Computed values

compound, space group, theory, result
Y2Ni3RhSi4, P-4m2, r²SCAN, maximum ρλ over the transport axes 19.9 ×10⁻¹⁶ Ω m²
YGa2, "P6/mmm, no. 191", r²SCAN, maximum ρλ over the transport axes 18.8 ×10⁻¹⁶ Ω m²
Sr3Mg7Pd4, C2/m, r²SCAN, maximum ρλ over the transport axes 22.3 ×10⁻¹⁶ Ω m²
Pt2MnSi, "Cmcm, no. 63", r²SCAN, maximum ρλ over the transport axes 25.1 ×10⁻¹⁶ Ω m²; degree of transport spin polarisation 38 %
Ta2V4C3As3, "C2/c, no. 15", r²SCAN, maximum ρλ over the transport axes 28.1 ×10⁻¹⁶ Ω m²
Co7Ir3, "Amm2, no. 38", r²SCAN, maximum ρλ over the transport axes 10.5 ×10⁻¹⁶ Ω m²; degree of transport spin polarisation -24 %
Sc2IrAuGa4, "Amm2, no. 38", r²SCAN, maximum ρλ over the transport axes 27.9 ×10⁻¹⁶ Ω m²
LaCo2As2, "I4/mmm, no. 139", r²SCAN, maximum ρλ over the transport axes 17.4 ×10⁻¹⁶ Ω m²; degree of transport spin polarisation 39 %